Calculated properties

- Tl2SnF4 (space group Fmm2): vdW-DF-cx magnetic moment 0.00 μB/atom